[DFT (PBE)] orthorhombic LaNbO4 (Pmc2_1): volume of the unit cell (Z = 2) = 168.3 Å³
[DFT-LDA] hexagonal GeTe (P6_3mc): unit cell volume = 128.6 Å³, number of formula units Z = 2
[MACE-MPA-0 (machine-learned potential)] monoclinic Li2ZrO3 (C2/c): cell volume V = 251.5 Å³, number of formula units Z = 4, volume per atom = 10.48 Å³
[DFT (PBEsol)] tetragonal Sr2TeH2 (I4/mmm): volume of the unit cell (Z = 2) = 216.6 Å³
[SevenNet-l3i5 (machine-learned potential)] SnGeO4 (P21212): unit-cell volume = 131.5 Å³, number of atoms in the cell = 12
[DFT (r2SCAN)] rhombohedral ScGaO (R-3m): cell volume V (hexagonal axes, Z = 6) = 282.4 Å³, volume per atom = 15.69 Å³
[DFT (PBEsol)] triclinic Ag6BiSbTe4Se4 (P1): volume of the conventional unit cell = 472.4 Å³, number of formula units Z = 1, volume per atom = 29.53 Å³
[DFT (r2SCAN)] orthorhombic W2RhZn (Cmme): unit cell volume = 2125 Å³, number of atoms in the cell = 144